First-principles data

## CSi3 in P-4m2
PET-OMAD-S (machine-learned potential) results
unit cell volume: 58.38 Å³
number of formula units Z: 1

## CuAu-type NiPt
MEAM (force field) results
unit cell volume (Z = 1): 25.99 Å³

## CdAuAlSe4 in R3m
GGA-PBE results
unit cell volume (hexagonal axes, 21 atoms): 554.7 Å³

## Pb2SnTiO6 in R3m, No. 160
GGA-PBE results
unit cell volume (hexagonal axes): 404.3 Å³
number of formula units Z: 3
volume per atom: 13.48 Å³

## pyrochlore-type lanthanum zirconium oxide
GGA-PBE results
unit cell volume (88 atoms): 1279 Å³
volume per atom: 14.54 Å³

## WNbC in P3m1, No. 156
r²SCAN results
unit cell volume (Z = 1): 39.68 Å³

## Pb2Hg4SSe5 in P3m1, No. 156
r²SCAN results
unit cell volume: 382.5 Å³
number of formula units Z: 1

## CuAg2Al3O6 in C2/m, No. 12
r²SCAN results
unit cell volume: 254.9 Å³
number of formula units Z: 2

## Ba2LaAuO6 in Fm-3m
GGA-PBEsol results
unit cell volume: 622.4 Å³
number of atoms in the cell: 40

## Zr2Si2TeSe in P4mm, No. 99
r²SCAN results
unit cell volume: 126.4 Å³
number of atoms in the cell: 6

## ZrNbF6 in Fm-3m, No. 225
PET-OMat-S (machine-learned potential) results
unit cell volume: 615.7 Å³
number of formula units Z: 4

## CuPt-ordered In0.5Ga0.5Sb in R3m, No. 160
MACE-MPA-0 (machine-learned potential) results
unit cell volume (hexagonal axes, 12 atoms): 395.6 Å³

## Ba6Ga7O16 in I-43d
r²SCAN results
unit cell volume (Z = 4): 2216 Å³

## moly disilicide in F222, No. 22
GGA-PBE results
unit cell volume (Z = 20): 813.0 Å³

## CaH2Se2 in P-3m1, No. 164
rVV10 results
unit cell volume (Z = 1): 109.8 Å³

## Bi2OS2 in P4/nmm, No. 129
rev-vdW-DF2 results
unit cell volume: 220.2 Å³
number of formula units Z: 2